Boltzmann equation in PET-OMat, on a structure that the potential relaxed and DFT didn't run on CrF2 (P21/c, No. 14), temperature: 300 finished: relative coherence contribution to the lattice thermal conductivity at room temperature (BTE, machine-learned potential) = 5.03 %, relative contribution of four-phonon processes to the scattering of heat-carrying modes at room temperature, from the Boltzmann transport equation with a machine-learned potential = 11.9 %, phonon mean free path at 50% cumulative lattice thermal conductivity at room temperature (BTE, machine-learning potential) = 9.9 nm, 300 K lattice thermal conductivity (LTC) along a from the Peierls–Boltzmann equation using a machine-learned potential = 4.93 W/m-K, lattice thermal conductivity κ_b at room temperature from BTE calculations with an ML potential = 5.18 W/m-K, phonon thermal conductivity along the c axis at room temperature from the BTE with an ML potential = 9.37 W/m-K
Boltzmann equation in PET-MAD, on a structure that the potential relaxed and DFT didn't run on MgTi2O5 (Cmcm), temperature: 300 finished: relative coherence contribution to the lattice thermal conductivity at room temperature (BTE, machine-learned potential) = 9.22 %, relative contribution of four-phonon processes to the scattering of heat-carrying modes at room temperature, from the Boltzmann transport equation with a machine-learned potential = 8.6 %, phonon mean free path at 50% cumulative lattice thermal conductivity at room temperature (BTE, machine-learning potential) = 41.3 nm, 300 K lattice thermal conductivity (LTC) along a from the Peierls–Boltzmann equation using a machine-learned potential = 9.73 W/m-K, lattice thermal conductivity κ_b at room temperature from BTE calculations with an ML potential = 7.64 W/m-K, phonon thermal conductivity along the c axis at room temperature from the BTE with an ML potential = 6.66 W/m-K